DFT results

With r2SCAN, harmonic, we obtain for Ta2W2As (P4mm, tetragonal) a ratio of the lowest phonon gap's upper edge to its lower (1 if there is no gap) by r2SCAN of 1, a zero-point energy by r2SCAN of 30.2 meV per atom and a vibrational entropy at 298 K by r2SCAN of 164.5 J/(mol K).
Calculations on BiNbO4 (C2/c, monoclinic) with r2SCAN, harmonic yield a ratio of the lowest phonon gap's upper edge to its lower (1 if there is no gap) by r2SCAN of 1.05, a zero-point energy by r2SCAN of 59.8 meV per atom and a vibrational entropy at 298 K by r2SCAN of 141.6 J/(mol K). In experiments on BiNbO4 (phase not stated), the standard entropy is 147.9 J/(mol K) (298.15 K, low-temperature heat capacity).
Calculations on ScHf7Os8 (Pm-3m) with r2SCAN, harmonic yield a ratio of the lowest phonon gap's upper edge to its lower (1 if there is no gap) by r2SCAN of 1.3, a zero-point energy by r2SCAN of 28.4 meV per atom and a vibrational entropy at 298 K by r2SCAN of 549 J/(mol K).
With r2SCAN+rVV10, harmonic, we obtain for CdTeSe (P213) (element: Te) a ratio of the lowest phonon gap's upper edge to its lower (1 if there is no gap) by r2SCAN of 1.49, a zero-point energy by r2SCAN of 19.9 meV per atom, a vibrational entropy at 298 K by r2SCAN of 136.2 J/(mol K), a mean frequency of Te's vibrations by r2SCAN of 105 cm⁻¹, a mean force constant of Te by r2SCAN of 105 N/m and a root-mean-square displacement of Te along one axis at 0 K by r2SCAN of 0.0407 Å.